DFT results

Compound; Method; Valence band offset of the first layer with respect to the second layer [eV]; Calculated band gap of the first layer [eV]; Calculated band gap of the second layer [eV]
YAlO3/PbGeO3 on La0.5Y0.5AlO3(001); a dielectric-dependent hybrid with spin–orbit coupling; -1.573; 7.976; 0.929